Calculated properties

AuPtPdB (R3m)
functional: r2SCAN
energy above hull: 71 meV/atom
cohesive energy: 5.01 eV/atom
states at Fermi level: 0.24 per eV per atom
unenhanced Sommerfeld coefficient: 2.32 mJ/(mol K²)
density: 14.66 g/cm³
formation energy with spin-orbit coupling: -0.145 eV/atom

SnGaIrSr (R3m)
functional: r2SCAN
energy above hull: 89 meV/atom
cohesive energy: 4.32 eV/atom
states at Fermi level: 0.63 per eV per atom
unenhanced Sommerfeld coefficient: 5.92 mJ/(mol K²)
density: 8.06 g/cm³
formation energy with spin-orbit coupling: -0.562 eV/atom

ordered Ba$_{0.8}$Sr$_{0.2}$Zn (P4/mmm)
functional: r2SCAN
energy above hull: 37 meV/atom
cohesive energy: 1.89 eV/atom
states at Fermi level: 0.70 per eV per atom
unenhanced Sommerfeld coefficient: 3.32 mJ/(mol K²)
density: 4.85 g/cm³

Ag$_4$SbSe (P4/mmm)
functional: r2SCAN
energy above hull: 87 meV/atom
cohesive energy: 2.75 eV/atom
states at Fermi level: 0.17 per eV per atom
unenhanced Sommerfeld coefficient: 2.34 mJ/(mol K²)
density: 7.84 g/cm³
formation energy with spin-orbit coupling: 0.009 eV/atom

YAgAu (P4/mmm)
functional: r2SCAN
energy above hull: 17 meV/atom
cohesive energy: 4.10 eV/atom
states at Fermi level: 0.37 per eV per atom
unenhanced Sommerfeld coefficient: 2.64 mJ/(mol K²)
density: 10.37 g/cm³
formation energy with spin-orbit coupling: -0.642 eV/atom

ZnRuCoV (F$\bar{4}$3m)
functional: r2SCAN
energy above hull: 38 meV/atom
cohesive energy: 4.50 eV/atom
states at Fermi level: 0.17 per eV per atom
unenhanced Sommerfeld coefficient: 1.60 mJ/(mol K²)
density: 9.25 g/cm³

Fe$_8$LaSi$_5$ (I4/mcm)
functional: r2SCAN
energy above hull: 13 meV/atom
cohesive energy: 4.94 eV/atom
states at Fermi level: 0.53 per eV per atom
unenhanced Sommerfeld coefficient: 17.4 mJ/(mol K²)
density: 6.42 g/cm³

Co2Ni8Pd (C2/m)
functional: r2SCAN
energy above hull: 26 meV/atom
cohesive energy: 4.60 eV/atom
states at Fermi level: 0.99 per eV per atom
unenhanced Sommerfeld coefficient: 25.7 mJ/(mol K²)
density: 9.54 g/cm³

Zn$_2$Au$_8$Cu (C2/m)
functional: r2SCAN
energy above hull: 21 meV/atom
cohesive energy: 3.21 eV/atom
states at Fermi level: 0.26 per eV per atom
unenhanced Sommerfeld coefficient: 6.7 mJ/(mol K²)
density: 16.29 g/cm³
formation energy with spin-orbit coupling: -0.106 eV/atom

ZnPtPdTi (F$\bar{4}$3m)
functional: r2SCAN
energy above hull: 53 meV/atom
cohesive energy: 4.73 eV/atom
states at Fermi level: 0.67 per eV per atom
unenhanced Sommerfeld coefficient: 6.36 mJ/(mol K²)
density: 11.64 g/cm³
formation energy with spin-orbit coupling: -0.739 eV/atom

W$_5$SiB$_2$ (I4/mcm)
functional: r2SCAN
energy above hull: 0.0 meV/atom
cohesive energy: 7.38 eV/atom
states at Fermi level: 0.48 per eV per atom
unenhanced Sommerfeld coefficient: 8.96 mJ/(mol K²)
density: 15.96 g/cm³
formation energy with spin-orbit coupling: -0.254 eV/atom

Pt$_4$NiLa$_2$As$_3$ (P$\bar{4}$m2)
functional: r2SCAN
energy above hull: 105 meV/atom
cohesive energy: 5.31 eV/atom
states at Fermi level: 0.63 per eV per atom
unenhanced Sommerfeld coefficient: 14.9 mJ/(mol K²)
density: 11.64 g/cm³
formation energy with spin-orbit coupling: -0.910 eV/atom